Calculated properties

Hf2TiRu [P4/mmm]
functional: DFT (r2SCAN)
shear modulus μ: 66.9 GPa
Young's modulus (Y): 173 GPa
Poisson's ratio: 0.29
D_calc: 11.4 g/cm³
inverse volume compressibility: 135 GPa
universal anisotropy index A^U: 0.36

Fe₂(SO₄)₂(OH)₂·7H₂O [#1]
functional: r2SCAN+U+rVV10
shear modulus μ: 17 GPa
Young's modulus (Y): 43 GPa

Ti₅W₂O₁₆ [#12]
functional: r2SCAN+rVV10
shear modulus μ: 60 GPa
Young's modulus (Y): 153 GPa

soddyite (U₂SiO₈·2H₂O)
functional: DFT (r2SCAN)
shear modulus μ: 29.9 GPa
Young's modulus (Y): 77.1 GPa
Poisson's ratio: 0.29
D_calc: 5.13 g/cm³
inverse volume compressibility: 59.6 GPa
universal anisotropy index A^U: 0.56
measured: density 5.088 g/cm³ (soddyite, from X-ray cell)

In₈As₇P [#216]
functional: r2SCAN+rVV10
shear modulus μ: 29 GPa
Young's modulus (Y): 76 GPa

BaSr₂Al₆ [#191]
functional: DFT (r2SCAN)
shear modulus μ: 29.0 GPa
Young's modulus (Y): 70.4 GPa
Poisson's ratio: 0.22
D_calc: 2.97 g/cm³
inverse volume compressibility: 40.0 GPa
universal anisotropy index A^U: 0.25

TiMoIr₆ [#187]
functional: DFT (r2SCAN)
shear modulus μ: 201 GPa
Young's modulus (Y): 505 GPa
Poisson's ratio: 0.25
D_calc: 18.8 g/cm³
inverse volume compressibility: 342 GPa
universal anisotropy index A^U: 0.09

AuGeTe [#31]
functional: DFT (LDA)
shear modulus μ: 13 GPa
Young's modulus (Y): 35 GPa

Cs₂InAlO₄ [#82]
functional: DFT (r2SCAN)
shear modulus μ: 24 GPa
Young's modulus (Y): 64 GPa

Sc4GaC2As [P-6m2]
functional: DFT (r2SCAN)
shear modulus μ: 66.8 GPa
Young's modulus (Y): 165 GPa
Poisson's ratio: 0.24
D_calc: 4.32 g/cm³
inverse volume compressibility: 104 GPa
universal anisotropy index A^U: 0.08

Be₁₃C₅N₂ [#58]
functional: DFT (r2SCAN)
shear modulus μ: 205 GPa
Young's modulus (Y): 461 GPa

Bi₂Cu₅B₄O₁₄ [#2]
functional: DFT (r2SCAN)
shear modulus μ: 32.8 GPa
Young's modulus (Y): 84.0 GPa
Poisson's ratio: 0.28
D_calc: 5.58 g/cm³
inverse volume compressibility: 54.2 GPa
universal anisotropy index A^U: 3.4

BAsO₃ [#2]
functional: r2SCAN+rVV10
shear modulus μ: 17.8 GPa
Young's modulus (Y): 43.7 GPa
Poisson's ratio: 0.23
D_calc: 3.60 g/cm³
inverse volume compressibility: 23.0 GPa
universal anisotropy index A^U: 4.2

Cu₄MnTe₄ [#121]
functional: DFT (r2SCAN)
shear modulus μ: 20.9 GPa
Young's modulus (Y): 55.8 GPa
Poisson's ratio: 0.33
D_calc: 6.47 g/cm³
inverse volume compressibility: 56.3 GPa
universal anisotropy index A^U: 0.55

Co₂Pd [#139]
functional: DFT (r2SCAN)
shear modulus μ: 88.7 GPa
Young's modulus (Y): 230 GPa
Poisson's ratio: 0.30
D_calc: 10.1 g/cm³
inverse volume compressibility: 187 GPa
universal anisotropy index A^U: 1.0

Ag₅CuF₈ [#82]
functional: DFT (r2SCAN)
shear modulus μ: 13.5 GPa
Young's modulus (Y): 38.0 GPa
Poisson's ratio: 0.40
D_calc: 6.85 g/cm³
inverse volume compressibility: 62.8 GPa
universal anisotropy index A^U: 2.7